Calculated properties

Task: estimate the r2SCAN+rVV10 with HSE06 band edges result for a substitutional Li impurity at the Cd site in Cd2ZnSe3 in Imm2 (remark: further charges may be stable).
Answer: unpaired-spin count for q = 0 1 and unpaired-spin count for q = -1 0.00

Task: estimate the r2SCAN with HSE06 band edges result for a substitutional N impurity at the O site in CaY2O4 in Cmcm (at (0, 0, 0), Wyckoff 4a).
Answer: unpaired-spin count for q = +1 2, unpaired-spin count for q = 0 1 and unpaired-spin count for q = -1 0.00

Q: What does r2SCAN with HSE06 band edges give for interstitial Lu in Lu2SiO5 in P21/c?
A: The unpaired-spin count for q = +3 is 0.00, the unpaired-spin count for q = +2 is 1, the unpaired-spin count for q = +1 is 0.00 and the unpaired-spin count for q = 0 is 1.

Q: What does r2SCAN with HSE06 band edges give for interstitial Be in BeO in P42/mnm (remark: further charges may be stable)?
A: The unpaired-spin count for q = +2 is 0.00, the unpaired-spin count for q = +1 is 1, the unpaired-spin count for q = 0 is 0.00, the unpaired-spin count for q = -2 is 0.00, the unpaired-spin count for q = -3 is 1 and the unpaired-spin count for q = -4 is 0.00.